Calculated properties

compound	space group	method	result
A15 PdV$_{3}$	No. 223	r2SCAN	total spin moment 0.00 μB per formula unit
GdFeO3-type TiYO$_{3}$	-	HSE06	net magnetic moment 1.0 μB per formula unit